Computed values

According to a photodiode's simulation (drift-diffusion, with HSE06's gap and AMSET on r²SCAN's bands), BaSiO3 (barium metasilicate) in No. 19 (remark: for evenly absorbed light, since the calculation absorbs none) has a bandwidth (BW) as a photodiode of 0.13 GHz and a photodiode saturation current density of 71.0 A/cm². According to r²SCAN with HSE06 band edges, Ni on Ti's site in TiO2(B) in C2/m (site 4i at 0.1 0 0.21, in the growth that favours it most) has a formation energy E_f of the defect with charge 0 for a Fermi level at the top of the valence band of 2.17 eV, a formation energy E_f of the defect with charge -1 for a Fermi level at the top of the valence band of 4.01 eV and a formation energy E_f of the defect with charge -2 for a Fermi level at the top of the valence band of 6.10 eV. At the r²SCAN+rVV10 level, 2H-SnS2 in P-3m1 shows a polycrystalline shear modulus G of 22.6 GPa, a polycrystalline Young's modulus E of 56.0 GPa, a Poisson's ratio of a randomly oriented polycrystal of 0.239, a C11 of 135 GPa, a C12 of 35.9 GPa and a C13 of 11.4 GPa. According to r²SCAN+rVV10 with HSE06 band edges, 1L-MoTeSe/1L-MoSeTe has a conduction band offset of MoTeSe with respect to MoSeTe of -0.684 eV. According to DFT-r2SCAN, SrCaZnP2 in Cmc21 (remark: signs depend on the cell's orientation) has a Pockels coefficient r23 of -3.74 pm/V, a Pockels coefficient r42 of -2.94 pm/V, a Pockels coefficient r51 of -0.87 pm/V, a Pockels coefficient r33 of -0.40 pm/V and a Pockels coefficient r13 of 0.12 pm/V. At the DFT-r2SCAN level, MgZrTi2N4 in P4/mmm shows a formation energy per atom of -1.73 eV atom⁻¹. At the PBEsol + SOC level, WPt in No. 51 shows a superconducting transition temperature for μ* = 0.10 of 0.66 K and a superconducting transition temperature for μ* = 0.16 of 0.00 K. According to DFT-r2SCAN, Sc5Ta2N8 in No. 63 has a modulus of elasticity in shear of 148 GPa and an elastic modulus (E) of 366 GPa. At the MACE-MPA-0 (machine-learned potential) level, a neutral V_Ir center in Ir2RhGa6 in No. 164 (vs. pure elements, 36 atoms/cell) shows an E_form of 1.15 eV. At the r²SCAN with HSE06 band edges level, a Zr_Y center in YWN3 in No. 11 (chemical potentials set by the host's decomposition products) shows a formation energy (E_F = E_g/2) of 0.39 eV. At the r²SCAN+rVV10 level, the cubic C (111)/cubic BAs (111)B interface shows a closest atomic contact across the interface of 1.61 Å. According to DFT-r2SCAN, Ca2(CN2)Cl2 in No. 12 has a V/N of 18.3 Å3/atom. According to DFT-r2SCAN, a neutral V_Ba center (site 2 of 2) in Ba8Sb5Te in No. 82 (28-site supercell) has an average outward displacement of the defect's nearest neighbors of -0.025 Å and a maximum host-atom displacement Δr_max of 0.502 Å. According to DFT-r2SCAN, BaAg2Si2 in No. 129 has a wavelength of the dip in reflectivity of 460 nm and a reflectivity at the dip wavelength of 31 %. At the r²SCAN+rVV10 level, amorphous 75.8TiO2-24.2La2O3 (mol%) (remark: a learned potential made the glass; this method failed its lab check; its conductivities tend to be low) shows a κ_AF(100 K) of 0.415 W/mK, a κ_AF(150 K) of 0.584 W/mK, a κ_AF(200 K) of 0.709 W/mK, a κ_AF(250 K) of 0.798 W/mK, a κ_AF(400 K) of 0.941 W/mK and a κ_AF(500 K) of 0.986 W/mK. According to r²SCAN+U shifted to the HSE06 gap, K3CrF6 in No. 225 has a n_∞ of 1.42, a high-frequency dielectric constant of 2.03, a n at 589 nm of 1.43, a ν_d of 86, an optical absorption edge at 1 μm⁻¹ (direct transitions only) of 8.92 eV and a calculated energy difference ΔE (absorption onset minus band gap) of 2.86 eV.